Computed values

## Bi2S3 (Pccn), ε_biax = +2.4% in the (001) plane
DFT-r2SCAN results
longest distance from Bi to its first shell of neighbours: 3.716 Å
strain normal to the (001) plane: -0.131 %